crystal	space group	theory	unit-cell volume (32 atoms) [Å³]
Rb2V3O6F5	Amm2, #38	r²SCAN	463.7